{"compound": "cesium copper sulfide Cs4Cu6S5", "space_group": "P31m, #157", "method": "r²SCAN+SOC", "valence-band spin splitting [meV]": 0.00, "spin splitting ΔCB [meV]": 0.00}
{"compound": "BiP5O14", "space_group": "Pnma, #62", "method": "r²SCAN+SOC", "valence-band spin splitting [meV]": 0.00, "coefficient α of the SOC-induced valence-band spin splitting [eV Å]": 0.00, "spin splitting ΔCB [meV]": 0.00, "spin-splitting coefficient α for conduction electrons [eV Å]": 0.00}
{"compound": "silver zirconium sulfide Ag2ZrS3", "space_group": "C2/m, #12", "method": "r²SCAN+SOC", "valence-band spin splitting [meV]": 0.00, "coefficient α of the SOC-induced valence-band spin splitting [eV Å]": 0.00, "spin splitting ΔCB [meV]": 0.00, "spin-splitting coefficient α for conduction electrons [eV Å]": 0.00}
{"compound": "K3LiCe2S6", "space_group": "C2/m", "method": "r²SCAN+SOC", "valence-band spin splitting [meV]": 0.00, "coefficient α of the SOC-induced valence-band spin splitting [eV Å]": 0.00, "spin splitting ΔCB [meV]": 0.00, "spin-splitting coefficient α for conduction electrons [eV Å]": 0.00}
{"compound": "ZnSeO4·H2O", "space_group": "C2/c", "method": "r²SCAN+SOC", "valence-band spin splitting [meV]": 0.00, "coefficient α of the SOC-induced valence-band spin splitting [eV Å]": 0.00, "spin splitting ΔCB [meV]": 0.00, "spin-splitting coefficient α for conduction electrons [eV Å]": 0.00}
{"compound": "Hf15SiO32", "space_group": "P1, #1", "method": "r²SCAN+SOC", "valence-band spin splitting [meV]": 0.00, "spin splitting ΔCB [meV]": 22, "spin-splitting coefficient α for conduction electrons [eV Å]": 0.08}
{"compound": "C27H27NO4", "space_group": "P1", "method": "r²SCAN+SOC", "valence-band spin splitting [meV]": 0.00, "spin splitting ΔCB [meV]": 0.00}
{"compound": "calcium aluminum phosphide Ca3AlP3", "space_group": "P2_1/c, #14", "method": "r²SCAN+SOC", "valence-band spin splitting [meV]": 0.00, "coefficient α of the SOC-induced valence-band spin splitting [eV Å]": 0.00, "spin splitting ΔCB [meV]": 0.00, "spin-splitting coefficient α for conduction electrons [eV Å]": 0.00}
{"compound": "FrSeO2Cl", "space_group": "P21/m", "method": "r²SCAN+SOC", "valence-band spin splitting [meV]": 0.00, "coefficient α of the SOC-induced valence-band spin splitting [eV Å]": 0.00, "spin splitting ΔCB [meV]": 0.00, "spin-splitting coefficient α for conduction electrons [eV Å]": 0.00}
{"compound": "C14H10F3NO", "space_group": "P-1, #2", "method": "r²SCAN+SOC", "valence-band spin splitting [meV]": 0.00, "coefficient α of the SOC-induced valence-band spin splitting [eV Å]": 0.00, "spin splitting ΔCB [meV]": 0.00, "spin-splitting coefficient α for conduction electrons [eV Å]": 0.00}
{"compound": "sodium gold antimonide Na2AuSb", "space_group": "Cmcm, #63", "method": "r²SCAN+SOC", "valence-band spin splitting [meV]": 0.00, "coefficient α of the SOC-induced valence-band spin splitting [eV Å]": 0.00, "spin splitting ΔCB [meV]": 0.00, "spin-splitting coefficient α for conduction electrons [eV Å]": 0.00}
{"compound": "Sr(BF4)2", "space_group": "C2/m, #12", "method": "r²SCAN+SOC", "valence-band spin splitting [meV]": 0.00, "coefficient α of the SOC-induced valence-band spin splitting [eV Å]": 0.00, "spin splitting ΔCB [meV]": 0.00, "spin-splitting coefficient α for conduction electrons [eV Å]": 0.00}
{"compound": "strontium vanadium nitride Sr2VN3", "space_group": "Cmcm, #63", "method": "r²SCAN+SOC", "valence-band spin splitting [meV]": 0.00, "coefficient α of the SOC-induced valence-band spin splitting [eV Å]": 0.00, "spin splitting ΔCB [meV]": 0.00, "spin-splitting coefficient α for conduction electrons [eV Å]": 0.00}
{"compound": "cadmium gallium chloride CdGaCl5", "space_group": "C2/c, #15", "method": "r²SCAN+SOC", "valence-band spin splitting [meV]": 0.00, "coefficient α of the SOC-induced valence-band spin splitting [eV Å]": 0.00, "spin splitting ΔCB [meV]": 0.00, "spin-splitting coefficient α for conduction electrons [eV Å]": 0.00}
{"compound": "rubidium protactinium selenide Rb5PaSe5", "space_group": "C2/m, #12", "method": "r²SCAN+SOC", "valence-band spin splitting [meV]": 0.00, "coefficient α of the SOC-induced valence-band spin splitting [eV Å]": 0.00, "spin splitting ΔCB [meV]": 0.00, "spin-splitting coefficient α for conduction electrons [eV Å]": 0.00}
{"compound": "lithium beryllium oxide Li6BeO4", "space_group": "P6_3mc, #186", "method": "r²SCAN+SOC", "valence-band spin splitting [meV]": 0.00, "spin splitting ΔCB [meV]": 0.00}
{"compound": "KNH2SO3", "space_group": "Pbcm, #57", "method": "r²SCAN+SOC", "valence-band spin splitting [meV]": 0.00, "coefficient α of the SOC-induced valence-band spin splitting [eV Å]": 0.00, "spin splitting ΔCB [meV]": 0.00, "spin-splitting coefficient α for conduction electrons [eV Å]": 0.00}
{"compound": "sodium silver antimonide Na2AgSb", "space_group": "Cmcm, #63", "method": "r²SCAN+SOC", "valence-band spin splitting [meV]": 0.00, "coefficient α of the SOC-induced valence-band spin splitting [eV Å]": 0.00, "spin splitting ΔCB [meV]": 0.00, "spin-splitting coefficient α for conduction electrons [eV Å]": 0.00}
{"compound": "C8H9NO", "space_group": "P-1, #2", "method": "r²SCAN+SOC", "valence-band spin splitting [meV]": 0.00, "coefficient α of the SOC-induced valence-band spin splitting [eV Å]": 0.00, "spin splitting ΔCB [meV]": 0.00, "spin-splitting coefficient α for conduction electrons [eV Å]": 0.00}
{"compound": "strontium zirconium oxide SrZrO3", "space_group": "Imma, #74", "method": "r²SCAN+SOC", "valence-band spin splitting [meV]": 0.00, "coefficient α of the SOC-induced valence-band spin splitting [eV Å]": 0.00, "spin splitting ΔCB [meV]": 0.00, "spin-splitting coefficient α for conduction electrons [eV Å]": 0.00}
{"compound": "C22H32N2O11", "space_group": "P1, #1", "method": "r²SCAN+SOC", "valence-band spin splitting [meV]": 1, "spin splitting ΔCB [meV]": 0.00}
{"compound": "Ba3Sc2O5I2", "space_group": "I4/mmm, #139", "method": "r²SCAN+SOC", "valence-band spin splitting [meV]": 0.00, "coefficient α of the SOC-induced valence-band spin splitting [eV Å]": 0.00, "spin splitting ΔCB [meV]": 0.00, "spin-splitting coefficient α for conduction electrons [eV Å]": 0.00}
{"compound": "C14H14CdCl2N2O4", "space_group": "P-1, #2", "method": "r²SCAN+SOC", "valence-band spin splitting [meV]": 0.00, "coefficient α of the SOC-induced valence-band spin splitting [eV Å]": 0.00, "spin splitting ΔCB [meV]": 0.00, "spin-splitting coefficient α for conduction electrons [eV Å]": 0.00}
{"compound": "mercury indium sulfide HgInS", "space_group": "C2/m, #12", "method": "r²SCAN+SOC", "valence-band spin splitting [meV]": 0.00, "coefficient α of the SOC-induced valence-band spin splitting [eV Å]": 0.00, "spin splitting ΔCB [meV]": 0.00, "spin-splitting coefficient α for conduction electrons [eV Å]": 0.00}